Simulation summary

Hf6PtIn2 (P-62m); HISS; density of states within about 0.4 eV of the Fermi level 0.590 states/eV per atom
TiCoIrCu intermetallic (P4_222); PBEsol; density of states within about 0.4 eV of the Fermi level 0.831 states/eV per atom; spin polarisation near the Fermi level -25.93 %; largest spin moment on one atom 0.590 μB
ThMn2Si2 (I4/mmm), spins up-up-down; HSE06; density of states within about 0.4 eV of the Fermi level 0.324 states/eV per atom; spin polarisation near the Fermi level 4.84 %; largest spin moment on one atom 2.454 μB; vs lab value: ThMn2Si2 (tetragonal, I4/mmm): ordered moment 1.75 μB (for Mn)
TaNbC2 (tantalum niobium carbide) (P-6); SCAN; density of states within about 0.4 eV of the Fermi level 0.452 states/eV per atom
Mg2Y3Ag intermetallic (P4/mmm), neutral vacancy on the Mg sublattice, 24 atoms/cell; r2SCAN; density of states within about 0.4 eV of the Fermi level 0.939 states/eV per atom
Ti3Zn3N (titanium zinc nitride) (Fd-3m), Mn dopant on a Ti site, substitution level 1/12; HSE06; density of states within about 0.4 eV of the Fermi level 0.364 states/eV per atom; spin polarisation near the Fermi level 4.12 %; net spin moment of the cell 2.058 μB; largest spin moment on one atom 3.935 μB
BaNi3 intermetallic (R-3m); PBEsol; density of states within about 0.4 eV of the Fermi level 1.177 states/eV per atom
CN5Zr6 (P-3m1); HSE06; density of states within about 0.4 eV of the Fermi level 0.256 states/eV per atom
GeSiTi (Pm); rSCAN (remark: doubtful: the average over energy may be far from the value at the Fermi level itself, and can even change the other way); density of states within about 0.4 eV of the Fermi level 0.297 states/eV per atom
Ti2FeIr2PdAl2 (P-4m2); PBEsol; density of states within about 0.4 eV of the Fermi level 0.537 states/eV per atom; spin polarisation near the Fermi level 19.98 %; largest spin moment on one atom 0.688 μB
ScPdCu intermetallic (Cmcm), neutral Sc-on-Cu antisite, 36 atoms/cell; HSE06; density of states within about 0.4 eV of the Fermi level 0.485 states/eV per atom
In4Sb3Se (I-42m), neutral In-on-Sb antisite (site 1 of 2), 32 atoms/cell; rMS-RPBEl; density of states within about 0.4 eV of the Fermi level 0.204 states/eV per atom
Ti6Mn3TlCd2 intermetallic (Cmmm); HISS+SOC; density of states within about 0.4 eV of the Fermi level 0.475 states/eV per atom
MnAlGe (Pmmn), spins up-up-down-down; PBEsol; density of states within about 0.4 eV of the Fermi level 0.562 states/eV per atom; largest spin moment on one atom 1.859 μB; vs lab value: MnAlGe (Cu2Sb type, P4/nmm): ordered moment 1.7 μB (for Mn, M(I) site)
S2Sc6Te3 (C2); r2SCAN; density of states within about 0.4 eV of the Fermi level 0.613 states/eV per atom; shear modulus (Hill average) 30.30 GPa; Young's modulus (Hill average) 78.78 GPa; Poisson's ratio (Hill average) 0.300; longitudinal speed of sound in a polycrystal 4.797 km/s; transverse speed of sound in a polycrystal 2.563 km/s
CaLa2CoNi intermetallic (Pm); vdW-DF-cx; density of states within about 0.4 eV of the Fermi level 1.035 states/eV per atom
antiperovskite La3NSn; WC; density of states within about 0.4 eV of the Fermi level 0.652 states/eV per atom
As3GeLa2Pd4 (P-4m2); N12; density of states within about 0.4 eV of the Fermi level 0.470 states/eV per atom
TaS2 (tantalum sulfide) (R-3m), Sc dopant on a Ta site, with 25% scandium; vdW-DF3-opt1; density of states within about 0.4 eV of the Fermi level 0.313 states/eV per atom
Mn2Pd3Al (P4mm), no spin; PBEsol; density of states within about 0.4 eV of the Fermi level 1.407 states/eV per atom
Fe2ZnSi (P4/mmm); PBEsol+SOC; density of states within about 0.4 eV of the Fermi level 0.959 states/eV per atom; largest spin moment on one atom 0.710 μB; largest orbital moment on one atom, in size 0.032 μB
LaCuZn2Si (lanthanum copper zinc silicide) (Imm2); rev-vdW-DF2; density of states within about 0.4 eV of the Fermi level 0.398 states/eV per atom
Ga2SbSe2Te2 (Cm); LDA; density of states within about 0.4 eV of the Fermi level 0.437 states/eV per atom; highest zone-centre vibration of the computed cell 256.9 cm⁻¹
MnSn4 intermetallic (Fmmm); optB86b-vdW; density of states within about 0.4 eV of the Fermi level 0.604 states/eV per atom; largest spin moment on one atom 2.412 μB
La2Ru2Al intermetallic (Immm), neutral vacancy on the Ru sublattice, 35 atoms/cell; r²SCAN+rVV10; density of states within about 0.4 eV of the Fermi level 0.677 states/eV per atom
Y6AgIn5 (Cmmm); MVS; density of states within about 0.4 eV of the Fermi level 0.490 states/eV per atom
C3Ge5Si5Sn3 (Pm); PBEsol; density of states within about 0.4 eV of the Fermi level 0.106 states/eV per atom
LiNi3 intermetallic (Pm-3m); PBEsol+SOC; density of states within about 0.4 eV of the Fermi level 1.362 states/eV per atom; largest spin moment on one atom 0.487 μB; largest orbital moment on one atom, in size 0.048 μB
Bi2Sn3As6 (bismuth tin arsenide) (Cm), vanadium dopant on a Sn site (site 3 of 3), substitution level 1/9; r2SCAN (remark: doubtful: this method may have relaxed the cell to another structure than the given one); density of states within about 0.4 eV of the Fermi level 0.247 states/eV per atom; spin polarisation near the Fermi level 17.96 %
Hf3Zr3CoAl2 intermetallic (P-62m); mBEEF; density of states within about 0.4 eV of the Fermi level 0.931 states/eV per atom
Gd4Fe3ReSi4 (gadolinium iron rhenium silicide) (I-42m); PBEsol; density of states within about 0.4 eV of the Fermi level 0.974 states/eV per atom; spin polarisation near the Fermi level -6.97 %; largest spin moment on one atom 6.869 μB
YAgIn5 intermetallic (P4/mmm), Cd dopant on an Ag site, substitution level 1/4; PBEsol; density of states within about 0.4 eV of the Fermi level 0.407 states/eV per atom